Calculated properties

- CrFe14Ir (space group Cmmm), 193Ir Mössbauer spectrum: r²SCAN iridium isomer shift referenced to metallic iridium 1.16 mm/s